Computed values

1. LaCuGeI (R-3m): r2SCAN+D3(BJ) average DOS within approximately ±0.2 eV of the Fermi level 0.453 states/eV per atom
2. TiOsP (P-62m): PBEsol with spin–orbit coupling ωp (E ∥ a) 1.7 eV, plasma frequency ωp along c 4.0 eV
3. ScCl5 (P2/m): r2SCAN+rVV10 mean atoms-in-molecules (AIM) charge on Sc 2.02 e, mean atoms-in-molecules (AIM) charge on Cl -0.40 e
4. PdAgSn (P4/nmm): r²SCAN Fermi-level DOS including spin-orbit effects 0.35 per eV per atom
5. Ca4TiN4 (P-1), Ca self-interstitial, at the allowed chemical potentials that minimize its formation energy: r2SCAN with HSE06 band edges defect formation energy E^f for a mid-gap Fermi level 1.85 eV
6. Tl2PdBr3Cl (Amm2): r2SCAN+rVV10 Tl 6s orbital occupancy per atom 2.0, DOS-weighted average of E − E_VBM over occupied Tl 6s states -3.82 eV, Tl 6p orbital occupancy per atom 0.8, Pd 4d orbital occupancy per atom 8.9, DOS-weighted average of E − E_VBM over occupied Pd 4d states -2.14 eV, Br 4p orbital occupancy per atom 5.3
7. Ba3Fe2O6 (I4/mmm): the RPA on the spins' coupling (on r2SCAN+U's orbitals) E_AFM − EFM (RPA) -154 meV per magnetic atom
8. Ba2MnPt3Sb4 (P-4m2): r2SCAN+rVV10 mean atoms-in-molecules (AIM) charge on Ba 1.29 e, mean atoms-in-molecules (AIM) charge on Mn 0.67 e, mean atoms-in-molecules (AIM) charge on Pt -1.08 e, mean atoms-in-molecules (AIM) charge on Sb 0.00 e
9. Mg3Hf2TiN6 (C2/m): HSE06 with spin–orbit coupling relaxation-time-normalized electrical conductivity of the undoped crystal at 900 K 0.00020 ×10¹⁸ per Ω m s
10. La2AuAl7 (P4mm): r²SCAN unscreened Drude plasma frequency ħω_p 2.64 eV, lowest bare plasma energy over all polarisations 2.17 eV, lowest plasmon excitation energy 13.34 eV, −ε′/ε″ (633 nm) 0.11, solar absorptivity of the opaque material 37 %, daylight transmission at 10 nm thickness 18 %
11. C14H17NO6S (P-1): r2SCAN+rVV10 shifted to the HSE06 gap RI (long-wavelength limit) 1.74, high-frequency relative permittivity 3.04, refractive index at 589 nm 1.81, long-wavelength birefringence 0.415, Δn at 589 nm 0.533, Abbe number (νd) 12
12. Bi2VAsO8 (I-4), at the lattice parameters of Y2VAsO8: HSE06+BSE binding energy of the lowest zero-momentum exciton 0.396 eV, photon energy of the first optically allowed exciton resonance 2.974 eV, threshold energy for strong absorption (10 per micrometer) 2.825 eV, 589 nm reflectivity 20.13 %, refractive index at 589 nm 2.627
13. (101)-oriented GdAg2Si2 surface (I4/mmm), terminated by Gd over Ag and, on the other side, terminated by Ag over Si: r²SCAN surface energy γ̄ (mean of top and bottom surfaces) 1.40 J/m^2, azimuthally averaged mean surface stress (tensile > 0) 0.7 N/m
14. (110)-oriented Pt4Pd5Zn4 surface (I4/m), 20.5 Å thick film: HISS electron work function 4.94 eV
15. La3NiGaS7 (P6_3): r²SCAN principal EFG component Vzz at the La site -10.5 ×10²¹ V/m², La quadrupolar asymmetry parameter ηQ 0.97, magnitude of the La quadrupole coupling constant 52.1 MHz, highest ν_NQR(La) 10.0 MHz, principal EFG component Vzz at the Ni site 1.18 ×10²¹ V/m², Ni quadrupolar asymmetry parameter ηQ 0.00
16. BaNiO2 (Cmcm), K on Ba's site, in the growth that favours it most: r2SCAN with HSE06 band edges (remark: further charges may be stable) formation energy at the VBM for charge state -1 0.84 eV
17. melt-quenched amorphous 66.3SiO2-30.1MgO-3.6B2O3 (mol%): r2SCAN+rVV10 (remark: a learned potential made the glass) average nearest-neighbor bond length 1.750 angstrom, ΔEf -2.933 eV atom⁻¹
18. PtZnBi (F-43m): r²SCAN elastic modulus c11 135 GPa, elastic modulus c12 90.6 GPa, elastic modulus c44 23.5 GPa
19. SrNiO2 (Cmcm), at the lattice parameters of SrZnO2: r²SCAN calculated band gap 0.00 eV
20. GaS (gallium monosulfide) (R-3m), Ga vacancy defect: r2SCAN+rVV10 with HSE06 band edges (remark: further charges may be stable) (-/0) acceptor level above the valence band 0.10 eV, (-/0) acceptor level below the conduction band 2.32 eV, (3-/-) transition level above the valence band 2.06 eV, (3-/-) transition level below the conduction band 0.35 eV
21. AgIn5Te8 (P-42m): HSE06 with spin–orbit coupling relaxation-time-normalized electrical conductivity of the undoped crystal at 600 K 0.00042 ×10¹⁸ per Ω m s, relaxation-time-normalized electrical conductivity of the undoped crystal at 900 K 0.018 ×10¹⁸ per Ω m s
22. VMoGe4 (C2/m): r²SCAN heat of formation -0.09 eV atom⁻¹
23. K2SrPb2Se4 (C2/m): r2SCAN+rVV10 electron effective mass 0.30 m_e
24. NaLi2Al3(N3)3N3 (Pmn2_1): r2SCAN+rVV10 modulus of rigidity (G) 38 GPa, Young's modulus E 96 GPa
25. BeZnTe2 (P-4m2), uniaxial [001] strain of +1.5%, laterally clamped: WC calculated minimum direct band gap 2.006 eV
26. WO3 (tungstic oxide) (P2_12_12_1), electron transport: r2SCAN with spin–orbit coupling Seebeck coefficient (1e+18 cm⁻³ doping, 600 K) -653 μV K⁻¹, Seebeck coefficient (1e+19 cm⁻³ doping, 600 K) -455 μV K⁻¹, Seebeck coefficient (1e+20 cm⁻³ doping, 600 K) -260 μV K⁻¹, Seebeck coefficient (1e+21 cm⁻³ doping, 600 K) -93 μV K⁻¹
27. La4FeSn8 (Pmm2): r²SCAN Fermi-level DOS including spin-orbit effects 0.41 per eV per atom
28. ZnBe3Te4 (P-43m), Be on Zn's site, in the growth that favours it most: r2SCAN with HSE06 band edges (remark: Its formation energy is below zero at every Fermi level, so either the crystal takes up this defect in bulk, or a competing phase that would limit it isn't listed) defect formation energy E^f for a mid-gap Fermi level -0.12 eV
29. BiCr2GeO8 (Cmmm): HSE maximum absolute site-projected moment within Cr spheres 2.17 μB, maximum absolute site-projected moment within O spheres 0.14 μB
30. LaO(O2) (Cmcm): derived from displacements and Berry phases for the dielectric response (r2SCAN+rVV10) lowest polar phonon frequency 127 1/cm
31. (100)-oriented RbTl2F7 surface (Cmmm), 6.9 Å thick film: N12 surface electron affinity (EA) 5.96 eV
32. C14H12O4S8 (P-1): r2SCAN+rVV10 C 2p orbital occupancy per atom 2.4, DOS-weighted average of E − E_VBM over occupied C 2p states -6.83 eV, H 1s orbital occupancy per atom 0.6, DOS-weighted average of E − E_VBM over occupied H 1s states -6.90 eV, O 2p orbital occupancy per atom 4.1, DOS-weighted average of E − E_VBM over occupied O 2p states -5.55 eV